1. tin triphosphide (SnP₃) [R-3m], element: Sn: r2SCAN+rVV10, harmonic r2SCAN ratio of the top to the bottom of the first phonon gap (1 if gapless) 1.36, zero-point vibrational energy (ZPVE) from the r2SCAN meta-GGA 43.0 meV atom⁻¹, entropy of lattice vibrations at 298 K at the r2SCAN level 112.4 J/(mol K), Sn phonon band center from r2SCAN 110 cm⁻¹, mean force constant of Sn (r2SCAN) 104 N/m, square root of the one-axis MSD of tin atoms at 0 K calculated with the r²SCAN functional 0.039 Å